Calculated properties

- Al2O3 (space group R3m): SCAN volume of the conventional unit cell (hexagonal axes) 134.4 Å³, number of formula units Z 3
- Na2LiAu3C6 (space group R32): DFT (LDA) volume of the unit cell (hexagonal axes) 639.7 Å³, number of formula units Z 3, volume per atom 17.77 Å³
- Ca2NbO3 (space group C2/m): DFT-HSE06 conventional cell volume (12 atoms) 147.0 Å³
- Zr6BiSb (space group Pm-3): DFT-r2SCAN unit cell volume 180.3 Å³, number of atoms in the cell 8
- Zr2FeRu (space group Fm-3m): DFT-r2SCAN conventional cell volume (16 atoms) 269.1 Å³
- 2H-CuAlO2 (space group P63/mmc): DFT-HSE06 volume of the unit cell (8 atoms) 79.68 Å³, volume per atom 9.960 Å³
- Hf2WAl3 (space group R-3m): HISS volume of the conventional unit cell (hexagonal axes, 18 atoms) 312.4 Å³
- L21 MnPd2In: DFT-PBEsol volume of the unit cell (16 atoms) 250.8 Å³, volume per atom 15.67 Å³
- Ce3U2O10 (space group C2/m): r2SCAN+U unit-cell volume (Z = 2) 408.9 Å³, volume per atom 13.63 Å³
- Ag3Si (space group Cmmm): DFT-r2SCAN volume of the conventional unit cell (8 atoms) 134.0 Å³
- Mg2CdAu3Zn2 (space group Immm): r2SCAN+rVV10 unit cell volume (16 atoms) 271.3 Å³, volume per atom 16.96 Å³
- Sc2Te3 (space group R-3): r2SCAN+rVV10 unit-cell volume (hexagonal axes, Z = 6) 898.8 Å³